Calculated properties

Calculations on TlAlO2 [R-3c] with r2SCAN yield a ΔEf of -2.33 eV/atom.
With r2SCAN, we obtain for VO2F (vanadium dioxyfluoride) [Cc] a ΔEf of -2.59 eV/atom.